Simulation summary

Q: What does DFT-HSE06 give for BaAu₂Sn₂ (P2₁/m, No. 11)?
A: The unit-cell volume is 263.2 Å³, the number of atoms in the cell is 10 and the volume per atom is 26.32 Å³.

Task: estimate the PET-OMat-S (machine-learned potential) result for rock-salt MgSe (Fm3̄m, No. 225).
Answer: unit cell volume (Z = 4) 167.0 Å³ and volume per atom 20.88 Å³